Formula & Space group & Functional & Result \\
\hline
Ba3InS4Cl & I4/mcm, tetragonal & PBE & volume of the conventional unit cell 1037 Å³; number of formula units Z 4 \\
HoGa & Cmcm, orthorhombic & r2SCAN & cell volume V (8 atoms) 186.1 Å³ \\
Zn2FeGaTi2(PO4)6 & R3 & r2SCAN+U & conventional cell volume (hexagonal axes, 108 atoms) 1291 Å³; volume per atom 11.95 Å³ \\
La4Mn3FeSi4 & I-42m, tetragonal & SevenNet-l3i5 (machine-learned potential) & conventional cell volume (Z = 2) 484.4 Å³ \\